Sn2HfSiO8 (C2/m) by GGA-PBEsol => ΔHf -2.42 eV atom⁻¹
tetragonal LaZr2Zn (P4/mmm) by r2SCAN+D3(BJ)-ATM => ΔHf -0.04 eV atom⁻¹
orthorhombic CsTl2Br4 (Cmcm) by r2SCAN+rVV10 => ΔHf -1.12 eV atom⁻¹
scheelite-type BaWO4 (I41/a) by WC (remark: doubtful: it includes the strain energy of another functional's geometry) => ΔHf -2.78 eV atom⁻¹; vs lab value: formation enthalpy = -402 kcal/mol, or -2.91 eV/atom (298 K)
La2Ni5Si3 (Ibam) by r²SCAN => ΔHf -0.61 eV atom⁻¹
Ba2NI (R-3m) by r2SCAN+rVV10 => ΔHf -1.31 eV atom⁻¹
rhombohedral CsGa7 (R-3m) by r²SCAN => ΔHf -0.16 eV atom⁻¹
rhombohedral TlYO3 (R-3) by r²SCAN => ΔHf -2.27 eV atom⁻¹
orthorhombic In2Ga3P3TeSe2 (Pmm2) by LDA => ΔHf -0.38 eV atom⁻¹
orthorhombic SrInSbO5 (Fddd), without spin polarization by r²SCAN => ΔHf -2.17 eV atom⁻¹
orthorhombic Mg3RhGa2 (Immm) by r²SCAN => ΔHf -0.36 eV atom⁻¹
Mg2ScUO6 (R3) by r2SCAN+U => ΔHf -3.40 eV atom⁻¹
orthorhombic Zn2(CO3)S (Pmma) by r2SCAN+rVV10 => ΔHf -1.27 eV atom⁻¹
RuSc0.767Si0.233 (Pm-3m), random solid solution by r²SCAN => ΔHf -0.62 eV atom⁻¹
tetragonal K2NaVO8 (I-42m) by AM05 => ΔHf -1.44 eV atom⁻¹
tetragonal ordered Ni3Ge0.2Si0.8 (P4/mmm) by r²SCAN => ΔHf -0.40 eV atom⁻¹
monoclinic Ni6Ag2SnPb11 (Pm) by MACE-MPA-0 (machine-learned potential) => ΔHf 0.08 eV atom⁻¹
orthorhombic KGaF4 (Pnma) by r²SCAN => ΔHf -3.03 eV atom⁻¹
trigonal ZnGeTe2 (P3m1) by rev-vdW-DF2 => ΔHf -0.21 eV atom⁻¹
trigonal BaPb2S3 (P-3m1) by PET-OMat-S (machine-learned potential) => ΔHf -1.05 eV atom⁻¹
monoclinic Ga2B2AsPSb2 (C2) by HSE => ΔHf -0.01 eV atom⁻¹
PbTiF5 (C2/c) by r2SCAN+U => ΔHf -3.20 eV atom⁻¹
orthorhombic MoAgNi2 (Pmm2) by HSE (remark: doubtful: it includes the strain energy of another functional's geometry) => ΔHf 0.43 eV atom⁻¹
orthorhombic HfZr3N (Pmn21) by r²SCAN => ΔHf -0.82 eV atom⁻¹
tetragonal Au2Ga2SiO4 (P-4) by r²SCAN => ΔHf -1.42 eV atom⁻¹
orthorhombic Ti6GaSb (Amm2) by r²SCAN => ΔHf -0.38 eV atom⁻¹
face-centered cubic Li by r²SCAN => ΔHf 0.00 eV atom⁻¹
orthorhombic Yb3Pt2Ga9 (Immm) by r²SCAN => ΔHf -0.70 eV atom⁻¹
orthorhombic Co5Pd3 (Pmm2) by PET-OMat-S (machine-learned potential) => ΔHf 0.06 eV atom⁻¹
Sr2Ag2AsBi (P3m1) by LDA (remark: doubtful: it includes the strain energy of another functional's geometry) => ΔHf -0.70 eV atom⁻¹
tetragonal MgSn3 (I4/mmm) by r²SCAN => ΔHf 0.10 eV atom⁻¹
monoclinic CsRb3Cu2Sn2 (Pm) by GGA-PBEsol => ΔHf 0.02 eV atom⁻¹